DFT results

BeSi30N40 [#6]; r²SCAN; magnetic moment per formula unit: 0.00 μB
Ni4SnGeO8 [#71]; r2SCAN+U; magnetic moment: 0.00 μB per formula unit
Tl2MnGeSe4 [#121]; r2SCAN+rVV10; magnetic moment per formula unit: 0.00 μB
Ca2FeIn2O6 [C2/m]; PBE+U; total spin moment per formula unit: 0.00 μB
MnVO4 [I-4m2]; r2SCAN+U; total magnetic moment: 4.00 μB/formula unit
LuCuO3 [#19]; r2SCAN+U; net magnetic moment: 0.00 μB per formula unit
HfB [Cmcm]; r2SCAN+rVV10; net moment: 0.00 μB per formula unit
Cs8Cr3TeO16 [Pm]; r2SCAN+U; net moment: 0.00 μB/formula unit
Zn2AuGaTe4 [I-42m]; r²SCAN; magnetic moment: 0.00 μB/formula unit
ScNi3Si2 [#191]; r²SCAN (remark: the magnetic order is undecided); magnetic moment: 0.75 μB/formula unit
1:2 ordered perovskite Ba3NiNb2O9; r2SCAN+U; magnetic moment per formula unit: 0.00 μB
La2Ni2O5 [#15]; HSE; net magnetic moment: 0.00 μB/formula unit